Computed values

According to r²SCAN+rVV10, P42/ncm AuI(001) on Fm-3m BaS(100) has a work of separation of 0.28 J/m², a shortest distance across of 3.39 Å and an interface dipole of 0.35 eV.
At the r2SCAN level, La2Cu7Ga3 in P2/m shows a mean Bader charge (La) of 1.44 e, a mean Bader charge (Cu) of -0.32 e and a mean Bader charge (Ga) of -0.22 e.
At the r2SCAN level, Y₆Au₅ in No. 71 shows a permittivity at 633 nm (ε1) of -5.5 and a permittivity at 633 nm (ε2) of 7.6.
According to r2SCAN, Sc5Sb3 in Pnma has a sizes of spin moments (with spin-orbit coupling, Sc) of 0.00 μB.